Calculated properties

Within r2SCAN+rVV10, ordered W₀.₅Mo₀.₅TeSe in P-6m2 is found to have an ab-plane effective electron mass of 0.32 m_e.
C₂₅H₂₄AgN₈O₃P in P1 was studied in r2SCAN+rVV10, where its electron effective mass at 6° from [1−10] equals 6.8 m_e and its electron effective mass at 9° from [110] equals 18 m_e.